DFT-r2SCAN predicts that KH2PO4 (Fdd2) (at 300 K) has a cubic forces at classical thermal displacements percent of harmonic of 16 and a tunnelling percent of conductivity of 24. DFT-r2SCAN gives CaBa2O3 (No. 70) a density of 5.38 g/cm³, an energy above competing phases of 84 meV/atom and a cohesive energy of 5.27 eV/atom.